First-principles data

| formula | symmetry | case | functional | remark | result |
|---|---|---|---|---|---|
| LiGa(BO3)(OH)·H2O | Cc | - | r²SCAN+rVV10 | - | ΔH_f -1.86 eV/atom |
| Ti4Pd3Au | Pm | - | r²SCAN+D3(BJ)-ATM | - | ΔH_f -0.50 eV/atom |
| PtSe2O5 | C2/c | at 300 K | r²SCAN+rVV10 | - | 50% thermal conductivity accumulation frequency 38 1/cm; 90% thermal conductivity accumulation frequency 153 1/cm |
| CuAlSnSe4 | I-4 | Pr on Cu's site, in the growth that favours it most | r²SCAN+rVV10 with HSE06 band edges | further charges may be stable | formation energy with the Fermi level at midgap 2.88 eV |
| LiAuS | Fddd | (010) surface, ending in S over half a plane of Li and 2 Au, from the bulk band edges | DFT-HSE06 | - | surface IP 6.03 eV |
| La3Cu2Zn9 | Immm | - | DFT-r2SCAN | - | theoretical bandgap energy 0.00 eV |
| Ca2Pt4GaSi3 | P-4m2 | - | DFT-r2SCAN | - | plasma frequency ω_p 4.61 eV; Fermi velocity v_F (rms) 5.51 ×10⁵ m/s; figure of merit ρ_0λ 13.2 ×10⁻¹⁶ Ω m²; minimum unscreened plasma frequency 2.55 eV; largest principal plasma frequency 5.35 eV; electrical resistivity times electron mean free path (ρ·λ) for transport along the best axis 9.91 ×10⁻¹⁶ Ω m² |
| Cs2PbHg2Te4 | C2/m | - | r²SCAN+rVV10 | - | energy spacing of the two uppermost valence bands 0.36 eV |